Calculated properties

Task: estimate the r²SCAN+U result for PaPu2F12 (C2/m).
Answer: electron occupation of the 5f subshell per plutonium atom 4.7, plutonium 5f band centre (filled states only, Fermi level at zero) -2.22 eV, electron occupation of the 2p subshell per fluorine atom 5.4 and fluorine 2p band centre (filled states only, Fermi level at zero) -5.17 eV